Computed values

formula, symmetry, system, method, result
Sc3Ag2Al, P-3m1, -, DFT-r2SCAN, density of states within about 0.2 eV of the Fermi energy 0.717 states/eV per atom; direction-averaged Drude plasma frequency 3.581 eV; intraband plasma energy for polarisation parallel to the basal plane 3.886 eV; c-axis unscreened plasma energy 2.875 eV; direction-averaged ρλ 14.50 10⁻¹⁶ Ω m²; (ρλ)_ab 12.34 10⁻¹⁶ Ω m²
Ta2S3, -, "film, in (110) orientation,, thickness t ≈ 11 Å", DFT-r2SCAN, density of states within about 0.2 eV of the Fermi energy 0.351 states/eV per atom
Hf2InB2, Cmmm, -, r2SCAN+SOC, density of states within about 0.2 eV of the Fermi energy 0.302 states/eV per atom
PtPd3Ni4, I4/mmm, +3% biaxial strain in the (001) plane, DFT-r2SCAN, density of states within about 0.2 eV of the Fermi energy 1.151 states/eV per atom; electron spin polarization in an energy window around EF -77.06 %; largest on-site spin moment 0.898 μ_B
Sr2O5I, C2, -, DFT-PBEsol, density of states within about 0.2 eV of the Fermi energy 0.398 states/eV per atom
ScZrCoZn, P4mm, +3% shear strain between [001] and [100], mBEEF, density of states within about 0.2 eV of the Fermi energy 0.703 states/eV per atom; mean Fermi velocity ⟨vF⟩ 2.894 10⁵ m/s; electron spin polarization in an energy window around EF -1.11 %; largest on-site spin moment 1.509 μ_B
RbKMoCl4Br2, C2, "+2.4% strain along [001], no Poisson relaxation", DFT-PBEsol, density of states within about 0.2 eV of the Fermi energy 0.604 states/eV per atom; electron spin polarization in an energy window around EF 100 %; largest on-site spin moment 1.426 μ_B; strain energy Es 1.221 meV/atom; applied uniaxial stress (σ > 0 for tension) 0.504 GPa
PtZnIn, F-43m, -, HSE12s+SOC, density of states within about 0.2 eV of the Fermi energy 0.352 states/eV per atom; mean Fermi velocity ⟨vF⟩ 11.59 10⁵ m/s
Au5Ga2Ge2, C2/m, -, DFT-HSE06, density of states within about 0.2 eV of the Fermi energy 0.324 states/eV per atom
NpPt2, Fd-3m, -, PBEsol+SOC, density of states within about 0.2 eV of the Fermi energy 1.970 states/eV per atom; largest on-site spin moment 3.364 μ_B; largest single-atom μ_orb (magnitude) 3.053 μ_B
WMo2ReS8, -, "2D sheet, uniaxially strained by +2% along a shortest lattice vector, transverse dimensions unchanged", GFN1-xTB (tight binding), density of states within about 0.2 eV of the Fermi energy 0.310 states/eV per atom; strain energy Es 3.024 meV/atom; uniaxial membrane stress (negative in compression) 1.650 N/m
Mn3FeAl4, P4/mmm, "-4.5% strain along [001], no Poisson relaxation", DFT-PBEsol, "density of states within about 0.2 eV of the Fermi energy 0.840 states/eV per atom; electron spin polarization in an energy window around EF -72.28 %; largest on-site spin moment 1.941 μ_B; MAE (positive for easy axis) 0.101 meV/atom; MCA energy density (+ easy axis, − easy plane) 1.385 MJ/m³; element-resolved orbital moment for the most magnetic element 0.047 μ_B"
V3Mo3Au2, R32, lattice parameters set to V3Mo3Ni2 values, DFT-r2SCAN, density of states within about 0.2 eV of the Fermi energy 1.206 states/eV per atom
Mo2GaC, P-6m2, -, v2-sregTM, density of states within about 0.2 eV of the Fermi energy 0.587 states/eV per atom; mean Fermi velocity ⟨vF⟩ 3.719 10⁵ m/s
LaIrAs, I41md, (100) plane strained biaxially by -2%, DFT-HSE06, "density of states within about 0.2 eV of the Fermi energy 0.454 states/eV per atom; strain energy Es 7.190 meV/atom; average in-plane normal stress (+ tensile, − compressive) -3.251 GPa"
Sc5AsSe4, Immm, -, DFT-PBEsol, density of states within about 0.2 eV of the Fermi energy 0.514 states/eV per atom; Voigt–Reuss–Hill shear modulus 47.71 GPa; isotropic Young's modulus in the Voigt–Reuss–Hill (VRH) scheme 121.8 GPa; Poisson's ratio (Hill) 0.277; polycrystalline P-wave velocity 5.453 km s⁻¹; transverse elastic wave velocity in the polycrystal 3.030 km s⁻¹